BaBe13 (Fm-3c, #226) (face: (1 0 0)) was studied in r2SCAN, where its share of the equilibrium shape on {100} equals 68 %.